stannite Cu2CdSnS4 (space group I-42m), at 6 GPa
functional: PET-MAD-S 1.6 (machine-learned potential)
volume: 19.7 Å³/atom

Pd2PtZn3Zr3 (space group P-62m)
functional: DFT-r2SCAN
volume: 17.3 Å³/atom

La2O6S (space group C2/c)
functional: r2SCAN+D3
volume: 13.6 Å³/atom

NbO3Rb2 (space group C2/m)
functional: DFT-r2SCAN
volume: 22.4 Å³/atom

ordered Ba0.5Sr0.5Br2 (space group R-3m)
functional: r2SCAN+rVV10
volume: 35.3 Å³/atom

AgBa2NaO4 (space group P4/mmm)
functional: DFT-r2SCAN
volume: 16.7 Å³/atom

V2CAs2 (space group C2/m)
functional: BEEF-vdW
volume: 15.4 Å³/atom

In3GaSe4 (space group R3m)
functional: HSE06+D3
volume: 28.7 Å³/atom

CdF8Na2Y (space group Pmmm)
functional: DFT-r2SCAN
volume: 12.9 Å³/atom

Ga2MgN4Sn (space group Pmm2)
functional: DFT-r2SCAN
volume: 12.7 Å³/atom

BiGaHf2Pt2 (space group P-4m2)
functional: vdW-DF3-opt1
volume: 20.8 Å³/atom

CuGa4Ru3 (space group R-3m)
functional: DFT-PBEsol
volume: 13.3 Å³/atom

Al4Ge2NiTb (space group R-3m)
functional: DFT-r2SCAN
volume: 18.5 Å³/atom

AuPt4 (space group Immm)
functional: DFT-r2SCAN
volume: 15.7 Å³/atom

AgGa3Y2Zn4 (space group P-4m2)
functional: DFT-r2SCAN
volume: 18.3 Å³/atom

AlC2Hf3 (space group R-3m)
functional: DFT-r2SCAN
volume: 15.2 Å³/atom

Co2O6PbSb (space group R3)
functional: r2SCAN+U
volume: 13.7 Å³/atom

PbSe0.257Po0.743 (space group Fm-3m), randomly substituted solid solution
functional: r2SCAN+rVV10
volume: 34.6 Å³/atom

CuMgTe3Y (space group P2_1/m)
functional: r2SCAN+rVV10
volume: 26.5 Å³/atom

AlLa12O48Y11 (space group Cm)
functional: DFT-r2SCAN
volume: 14.0 Å³/atom

AlSn3Sr (space group I4mm)
functional: DFT-r2SCAN
volume: 28.7 Å³/atom

BCl2KO3Zn2 (space group R32)
functional: DFT (LDA)
volume: 19.4 Å³/atom

Hf2InN (space group R-3m), -1% uniaxial strain along [11-20]
functional: DFT-r2SCAN
volume: 16.6 Å³/atom

FeHf10Sb4Sn (space group I422)
functional: DFT-r2SCAN
volume: 21.0 Å³/atom